* monoclinic intermetallic Y₃Ru₂Ga₄ (space group C2/m): DFT (r2SCAN) plasma frequency ω_p 2.58 eV, √⟨v_F²⟩ 3.51 ×10⁵ m/s, ρλ 28.3 ×10⁻¹⁶ Ω m², ħω_p,min 1.93 eV, highest plasma frequency ω_p in any direction 3.35 eV, ρ × λ (best axis) 19.5 ×10⁻¹⁶ Ω m²
* Y8Si3PTe4 (space group R-3m): r²SCAN+rVV10 plasma frequency ω_p 2.73 eV, √⟨v_F²⟩ 6.59 ×10⁵ m/s, ρλ 44.2 ×10⁻¹⁶ Ω m², ħω_p,min 2.46 eV, highest plasma frequency ω_p in any direction 2.85 eV, ρ × λ (best axis) 41.0 ×10⁻¹⁶ Ω m²